DFT results

| formula | space group | system | method | result |
|---|---|---|---|---|
| Ba2CaO3 | C2/c | - | r2SCAN meta-GGA | lowest zone-center optical phonon frequency (negative if imaginary) 47.02 cm-1; average ε∞ 3.708; directionally averaged long-wavelength refractive index 1.925 |
| Hg5Se3Te2 | R3m | - | PET-OMAD-S (machine-learned potential) | lowest zone-center optical phonon frequency (negative if imaginary) 13.66 cm-1 |
| ZrTeS4 | P2/m | - | HSE06+D3(BJ) | lowest zone-center optical phonon frequency (negative if imaginary) -40.74 cm-1 |
| La2CP3 | Imm2 | - | r2SCAN meta-GGA | lowest zone-center optical phonon frequency (negative if imaginary) -282.4 cm-1 |
| NaAgO2 | C2/c | - | HSEsol+SOC | lowest zone-center optical phonon frequency (negative if imaginary) 119.4 cm-1 |
| Ba3AlO4F | I4/mcm | - | SevenNet-l3i5 (machine-learned potential) | lowest zone-center optical phonon frequency (negative if imaginary) 23.35 cm-1 |
| Mg5CdZn2O8 | P4/mmm | - | MACE-MPA-0 (machine-learned potential) | lowest zone-center optical phonon frequency (negative if imaginary) 70.17 cm-1 |
| RuAsS | P2_1/c | with the lattice vectors of RuAsSe | PET-MAD-S 1.6 (machine-learned potential) | lowest zone-center optical phonon frequency (negative if imaginary) 131.3 cm-1 |
| α-Ti | P6_3/mmc | - | optB88-vdW | lowest zone-center optical phonon frequency (negative if imaginary) 126.4 cm-1 |
| Hf3S2SeTe3 | R3 | - | r2SCAN+rVV10 | lowest zone-center optical phonon frequency (negative if imaginary) 62.83 cm-1 |
| LiAgGa2Se4 | I-42m | - | r2SCAN meta-GGA | lowest zone-center optical phonon frequency (negative if imaginary) 49.44 cm-1 |
| Ag4Zn | Immm | - | DFT (PBEsol) | lowest zone-center optical phonon frequency (negative if imaginary) 49.99 cm-1 |
| GeBiO2I | I4mm | - | AM05 | lowest zone-center optical phonon frequency (negative if imaginary) -108.6 cm-1 |
| Zn4Se3Te | R3m | - | PET-OMat-S (machine-learned potential) | lowest zone-center optical phonon frequency (negative if imaginary) 36.30 cm-1 |
| SrN6 | Fddd | - | HSE06 hybrid DFT | lowest zone-center optical phonon frequency (negative if imaginary) 64.91 cm-1 |
| Pb3SnO6 | R-3 | - | MACE-MPA-0 (machine-learned potential) | lowest zone-center optical phonon frequency (negative if imaginary) 57.90 cm-1 |